Simulation summary

Cs5InTe4 [I222]
functional: r2SCAN+rVV10
unit cell volume: 1086 Å³
number of atoms in the cell: 20

rhombohedral NaInO$_{2}$ [#166]
functional: PET-OMat-S (machine-learned potential)
unit cell volume (hexagonal axes, 12 atoms): 154.8 Å³
volume per atom: 12.90 Å³